When the scandium platinum arsenide ScPt5As (P4/mmm) is calculated with HSE06, the near-Fermi-level density of states (DOS, window half-width ≈ 0.2 eV) is 0.123 states/eV per atom, the Hill-averaged shear modulus GH is 82.70 GPa, the E_Hill is 219.7 GPa, the elastic stiffness c11 is 307.0 GPa, the elastic stiffness c12 is 177.3 GPa and the elastic stiffness c13 is 157.3 GPa. We ran r²SCAN+U on the (01-12) surface of cesium potassium vanadium fluoride Cs2KVF6 (R-3m) (terminated by a half layer of Cs over F) and found that its theoretical surface band gap is 1.75 eV. When intermetallic SrPd2Sn (C2/m) is calculated with HSE06, the near-Fermi-level density of states (DOS, window half-width ≈ 0.4 eV) is 0.446 states/eV per atom. We ran r2SCAN on the titanium nickel phosphide TiNiP (P21/m) and found that its Ti 3d PDOS at EF (states/eV/Ti atom) is 1.35, its Ni 3d PDOS at EF (states/eV/Ni atom) is 0.60 and its P 3p PDOS at EF (states/eV/P atom) is 0.12. When intermetallic Ca3Ga2 (P4/mbm) is calculated with r2SCAN, the bulk modulus K is 35 GPa. We ran r2SCAN on intermetallic CrAl2 (Pnma) and found that its logarithmic derivative of the magnetic moment with respect to volume is 1.04 and its incompressibility K is 100 GPa. We ran r2SCAN on RaSi2O2N2 (Pbcn) and found that its average Bader volume of Ra is 25.9 Å^3, its average Bader volume of Si is 3.1 Å^3, its average Bader volume of O is 15.8 Å^3 and its average Bader volume of N is 16.3 Å^3. We ran r2SCAN on KNiO6I (P312) (-1.2% uniaxial strain along [0001]) and found that its energy at which optical absorption first reaches 10 per micrometre is 1.934 eV, its optical reflectivity at a wavelength of 589 nm is 30.29 %, its real refractive index (589 nm) is 3.117, its optical constant k at λ = 589 nm is 0.967, its real refractive index (193 nm) is 1.251 and its optical constant k at λ = 193 nm is 0.640. When In6Al2O (Fm-3m) (on the lattice of Sc6Al2O) is calculated with PET-OMat-S (machine-learned potential), the bulk modulus K is 99 GPa. When K2BeMnCl6 (R32) is calculated with r²SCAN+U+rVV10, the net magnetic moment μ is 0.50 μ_B/atom. We ran r²SCAN+U shifted to the HSE06 gap on the rubidium tungsten fluoride RbWF6 (P-1) and found that its theoretical absorption edge offset above Eg is 3.96 eV, its threshold energy for direct absorption of 10 per micrometer is 6.25 eV, its absorption coefficient at 589 nm from direct transitions is 0.021 per μm and its ideal PCE at 0.5 μm absorber thickness (direct transitions only) is 0.9 %. We ran r2SCAN on the yttrium copper aluminum germanide Y2Cu3AlGe4 (P-4m2) and found that its ρλ along the worst axis is 109 ×10⁻¹⁶ Ω m². When the vanadium palladium silicide V12PdSi3 (Pmmm) is calculated with r2SCAN, the plasma frequency ωp is 2.13 eV, the rms Fermi velocity ⟨v_F²⟩^(1/2) is 1.51 ×10⁵ m/s, the ρ0λ product is 18.6 ×10⁻¹⁶ Ω m², the minimum plasma energy ħω_p is 2.04 eV, the highest plasma frequency ωp in any direction is 2.19 eV and the ρ × λ (best axis) is 18.2 ×10⁻¹⁶ Ω m². When the copper chromium selenide CuCr5Se8 (F-43m) (at T = 300 K) is calculated with r2SCAN, the frequency at 50% cumulative lattice thermal conductivity is 44 cm^-1 and the frequency at 90% cumulative lattice thermal conductivity is 92 cm^-1. We ran rVV10 on CH7N7O4 (Pc) ((001) in-plane biaxial strain of -0.75%) and found that its strain energy is 0.052 meV/atom and its average in-plane stress (σxx + σyy)/2 (tensile > 0) is -0.119 GPa. When SrS (100) (Fm-3m) with a PaN (111) (Fm-3m) overlayer is calculated with r²SCAN+rVV10, the minimum distance across the interface d_min is 2.99 Å and the interface dipole is 1.49 eV.